DFT results

Ru5Cu (P-6m2, hexagonal) / MACE-MPA-0 (machine-learned potential) / volume of the unit cell (6 atoms) 82.14 Å³
ScMgNi (Cmcm) / r2SCAN / unit cell volume (12 atoms) 222.8 Å³ / volume per atom 18.57 Å³
wolframite-type scandium tantalate / r2SCAN / conventional cell volume 139.8 Å³ / number of formula units Z 2
InGaAsBi (R3m, rhombohedral) / PBE / conventional cell volume (hexagonal axes, Z = 3) 378.6 Å³
FePtNi10 (C2/m, monoclinic) / HSE06 / cell volume (Z = 2) 282.1 Å³
AgAlO2 (I-42d) / PBEsol / unit-cell volume (Z = 4) 201.0 Å³
TiNbInB3 (P-3m1, trigonal) / r2SCAN / volume of the conventional unit cell (12 atoms) 141.7 Å³
GaHf2N3 (P21/m) / r2SCAN / volume of the conventional unit cell 184.3 Å³ / number of formula units Z 2
LaRh3B2 (P6/mmm, hexagonal) / PBE / unit cell volume (6 atoms) 82.80 Å³ / volume per atom 13.80 Å³
Ba3O2Te (I4/mmm) / r2SCAN+rVV10 / unit-cell volume (12 atoms) 342.8 Å³
Ta2Ru (P4/mmm, tetragonal) / PBEsol / unit cell volume (6 atoms) 97.14 Å³
Mg8Hg16Cd7ZnS32 (I-42m) / HSEsol / unit cell volume 3075 Å³ / number of formula units Z 2 / volume per atom 24.02 Å³